- Na3AuO2 (space group P42/mnm): DFT (r2SCAN) conventional cell volume 425.5 Å³, number of atoms in the cell 24
- tetragonal GdRu2Si2 (space group #139): DFT (r2SCAN) conventional cell volume 167.4 Å³, number of formula units Z 2, volume per atom 16.74 Å³
- orthorhombic F2O (space group #44): r²SCAN+rVV10 conventional cell volume (6 atoms) 83.64 Å³
- triclinic MnO5SiZn (space group #2): r²SCAN+U conventional cell volume 164.8 Å³, number of formula units Z 2
- WReS3Se (space group P3m1): PBE+D3(BJ) conventional cell volume 106.1 Å³, number of formula units Z 1, volume per atom 17.68 Å³
- La6N4SeS (space group C2/m): vdW-DF3-opt1 conventional cell volume 495.7 Å³, number of atoms in the cell 24
- orthorhombic Ba6Se5Te3Zr (space group #42): MACE-MPA-0 (machine-learned potential) conventional cell volume (60 atoms) 2414 Å³
- rhombohedral Ag2Cu3Sc (space group #160): PET-MAD-S 1.6 (machine-learned potential) conventional cell volume (hexagonal axes, 18 atoms) 271.2 Å³
- triclinic AlIn15O48Y16 (space group #2): hybrid DFT (HSE06) conventional cell volume 1016 Å³, number of formula units Z 1
- orthorhombic LaO7YZr2 (space group #74): DFT-PBE conventional cell volume (44 atoms) 614.2 Å³
- tetragonal Au2SnSr3 (space group #123): DFT (r2SCAN) conventional cell volume 175.9 Å³, number of atoms in the cell 6
- rhombohedral O3ScY (space group #148): DFT-PBE conventional cell volume (hexagonal axes) 397.8 Å³, number of atoms in the cell 30
- Ni2ZnAs2 (space group Pnnm): r²SCAN+rVV10 conventional cell volume 288.8 Å³, number of formula units Z 4, volume per atom 14.44 Å³
- orthorhombic B2FeNi (space group #31): DFT-PBE conventional cell volume 63.33 Å³, number of formula units Z 2, volume per atom 7.916 Å³
- hexagonal CN7OV9 (space group #187): DFT (r2SCAN) conventional cell volume 154.3 Å³, number of formula units Z 1
- Ba2TiZrO6 (space group P4/mmm): rigid-ion Morse (force field) conventional cell volume 138.5 Å³, number of formula units Z 1
- tetragonal Al2Ni9Pd (space group #123): PET-OMat-S (machine-learned potential) conventional cell volume 137.8 Å³, number of atoms in the cell 12, volume per atom 11.48 Å³
- tetragonal GaIrNSr2 (space group #123): DFT (LDA) conventional cell volume 104.9 Å³, number of atoms in the cell 5
- PbMgF6 (space group R-3): DFT (r2SCAN) conventional cell volume (hexagonal axes, Z = 3) 329.8 Å³
- PtNbO2 (space group P-6m2): DFT (r2SCAN) conventional cell volume 48.04 Å³, number of atoms in the cell 4
- chalcopyrite MgP2Si: hybrid DFT (HSE06) conventional cell volume 331.6 Å³, number of formula units Z 4
- Na2Tl3OsO6 (space group C2/m): DFT (r2SCAN) conventional cell volume 364.3 Å³, number of atoms in the cell 24
- tetragonal K2NiO2Se2Sr2 (space group #139): HISS conventional cell volume (18 atoms) 378.9 Å³
- rhombohedral AlLiTe2 (space group #160): DFT-PBEsol conventional cell volume (hexagonal axes) 348.7 Å³, number of formula units Z 3